compound	space group	case	experiment	method	remark	result
6H-Ba3ZnRu2O9	-	-	-	r²SCAN	-	average on-site IFC (Ba) 90 N/m; average on-site IFC (Zn) 115 N/m; average on-site IFC (Ru) 558 N/m; average on-site IFC (O) 169 N/m
amorphous Hf77Zr14Ta9 oxide	-	-	-	r²SCAN+rVV10	a learned potential made the glass	gravimetric density 8.781 g cm⁻³; tensile modulus 145.998 GPa; average cation coordination 6.400; mean bond length ⟨d⟩ 2.102 Å; formation energy E_f -3.650 eV per atom
Ba2HfO4	I4/mmm	-	-	r²SCAN	-	cell volume per atom 17 Å^3/atom
CuAu-I ordered InGaAs2	-	-	-	r²SCAN+rVV10 and r²SCAN	-	average LO phonon energy 31 meV
Ni6ZnIn	P4/mmm	-	-	r²SCAN	-	imaginary part of the dielectric constant due to interband transitions at 0.5 eV 46; imaginary part of the dielectric constant due to interband transitions at 0.75 eV 82; imaginary part of the dielectric constant due to interband transitions at 1 eV 58; imaginary part of the dielectric constant due to interband transitions at 1.25 eV 40; imaginary part of the dielectric constant due to interband transitions at 1.5 eV 29; imaginary part of the dielectric constant due to interband transitions at 2 eV 20
La2MgRh3P4	P-4m2	-	-	r²SCAN	-	(ρλ)_max (worst transport axis) 41.3 ×10⁻¹⁶ Ω m²
BFO	Pcca	-	BiFeO3 (R3c): density = 8.38 g/cm³ (bulk)	r²SCAN+U	-	volumetric mass density 7.25 g cm⁻³; ΔE vs. competing phases 14 meV/atom
Mo2AlC MAX phase	-	-	-	r²SCAN	-	(ρλ)_max (worst transport axis) 21.4 ×10⁻¹⁶ Ω m²
Mg4Zn4S5Se3	P3m1	-	-	PET-MAD-S 1.6 (machine-learned potential)	-	Hill-averaged shear modulus G_H 23.92 GPa; polycrystalline Young's modulus (Hill) 63.32 GPa; C11 94.84 GPa; C12 45.32 GPa; C13 36.76 GPa; C33 111.1 GPa
K2HgCl4	C2/m	-	-	r²SCAN	-	average distance between each Cl atom and its closest neighbour 2.675 Å
Sn3SiO8	R-3	-	-	AM05	-	reciprocal of the direction-averaged inverse hole effective mass 2.443 m_e
MgZnGeO4	P4_122	-	-	r²SCAN shifted to the HSE06 gap	-	refractive index in the long-wavelength limit 1.82; ion-clamped dielectric constant 3.30; real part of the complex refractive index at 589 nm 1.84; optical birefringence (λ → ∞) 0.003; optical anisotropy Δn (589 nm) 0.003; Abbe no. 48
Ta5Mo2	C2/m	-	-	r²SCAN	-	calculated E_gap with SO coupling 0.00 eV
Rb2CuCl3	Pnma	holes	-	r²SCAN + SOC	The holes are so heavy that they may hop rather than move in bands, which the calculation assumes	(PF/τ)_max (300 K) 9.8 ×10¹⁰ W/(m K² s); (PF/τ)_max (600 K) 14 ×10¹⁰ W/(m K² s); (PF/τ)_max (900 K) 15 ×10¹⁰ W/(m K² s)
BaGaAlS4	P4/nbm	-	-	LAK	doubtful: it includes the strain energy of another functional's geometry	enthalpy of formation -1.6 eV per atom
BaIn2Te4	Cccm	-	-	r²SCAN+rVV10	-	bulk-to-shear modulus ratio 1.66; speed of sound (longitudinal) 2.79 km/s; shear sound velocity 1.61 km/s; average speed of sound 1.79 km/s; Debye temperature (Θ_D) 159 K; κ_L,min 0.30 W/mK
Tb2Cu(SO4)2(TeO3)2	P-1	at 300 K	-	r²SCAN	-	phonon frequency below which 50% of the heat is carried 45 cm^-1; phonon frequency below which 90% of the heat is carried 199 cm^-1
La6RhPd3	P2_1/c	-	-	r²SCAN	-	rhodium electric field gradient (V_zz) 5.51 ×10²¹ V/m²; EFG asymmetry (Rh) 0.28
MnFeOTe	P2_1/m	at a temperature of 300 K	-	r²SCAN	metallic, and in good metals electrons carry most of the heat; the lattice part leaves out scattering by electrons, so may be too high	lattice heat conductivity 2.9 W/mK; lattice thermal conductivity without isotope scattering 2.9 W/mK; lattice thermal conductivity of a polycrystal with 100 nm grains 2.1 W/mK; lattice thermal diffusivity (D_lat) 1.5 mm²/s; isochoric volumetric heat capacity 1.94 MJ/(m³ K); anharmonic linewidth/frequency (heat-capacity-weighted, %) 2.9
Mo3Fe	Pm-3n	-	-	HISS	-	minimum optical phonon frequency ω_min at the Γ point (imaginary modes negative) 134.8 cm^-1
NaP	P212121	-	-	r²SCAN + SOC	-	spin splitting ΔE_VB 3 meV; spin splitting Δ_CB 0.00 meV
Ti3VNi12	P4/mmm	-	-	r²SCAN	-	cell volume per atom 11 Å^3/atom
Co4Ge5	Pnma	-	-	r²SCAN	-	maximum local magnetic moment 0.97 μ_B; J_s 0.00 T; absolute value of the spin polarization at E_F 0.00 %; energy of the lowest non-ferromagnetic order relative to the ferromagnetic state -7 meV per magnetic atom
TiCuNiGa	F-43m	-	-	LDA (VWN)	-	density of states N(E) averaged over approximately E_F ± 0.2 eV 0.472 states/eV per atom; mean Fermi speed 3.218 10⁵ m/s